Computed values

Interstitial hydrogen (H_i) in β-mercury sulfide was studied in HSE06, where its (+/0) defect level above the top of the valence band equals 0.39 eV and its (+/0) defect level below the bottom of the conduction band equals 0.00 eV.

The gallium–magnesium complex (Ga_Ti–Mg_Ti) in rutile titanium dioxide [P42/mnm, #136] was studied in HSE06 (remark: sensitive to the host's soft mode; Ga_Ti–Mg_Ti(0) may not be converged), where its (0/3-) defect level above the top of the valence band equals 0.38 eV and its (0/3-) defect level below the bottom of the conduction band equals 3.00 eV.

Within r²SCAN+rVV10 with HSE06 band edges, selenium on the mercury site (Se_Hg) in Hg4BeSe5 [I-4, #82] (remark: further charges may be stable) is found to have a (2+/+) defect level above the top of the valence band of 0.15 eV, a (2+/+) defect level below the bottom of the conduction band of 0.46 eV, a (+/0) defect level above the top of the valence band of 0.18 eV and a (+/0) defect level below the bottom of the conduction band of 0.43 eV.

Within HSE06, Te vacancy in Al2TeSe2 [I41md] (remark: further charges may be stable) is found to have a (2+/0) defect level above the top of the valence band of 0.55 eV, a (2+/0) defect level below the bottom of the conduction band of 2.74 eV, a (0/-) defect level above the top of the valence band of 2.49 eV, a (0/-) defect level below the bottom of the conduction band of 0.79 eV, a (-/2-) defect level above the top of the valence band of 2.84 eV and a (-/2-) defect level below the bottom of the conduction band of 0.44 eV.

Within DD-RSH-CAM, Si on B's site in SnB4O7 [Pmn21] (site 4b at 0.12 0.67 0.45) is found to have a (+/-) defect level above the top of the valence band of 5.21 eV and a (+/-) defect level below the bottom of the conduction band of 0.69 eV.

Within HSE06, a vacant oxygen site (Va_O) in Mg3ZnO4 [Cmmm, #65] (site multiplicity 4, Wyckoff letter h, frac. coords 0.25 0 0.5) (remark: further charges may be stable) is found to have a (2+/+) defect level above the top of the valence band of 2.65 eV, a (2+/+) defect level below the bottom of the conduction band of 2.64 eV, a (+/0) defect level above the top of the valence band of 3.11 eV and a (+/0) defect level below the bottom of the conduction band of 2.18 eV.

Within HSE06, Zn on Al's site in CuZn2AlS4 [I-42m] (remark: further charges may be stable) is found to have a (0/-) defect level above the top of the valence band of 0.42 eV and a (0/-) defect level below the bottom of the conduction band of 2.66 eV.

Within HSE06, a vacant oxygen site (Va_O) in rhombohedral barium bismuthate is found to have a (2+/0) defect level above the top of the valence band of 0.49 eV and a (2+/0) defect level below the bottom of the conduction band of 0.27 eV.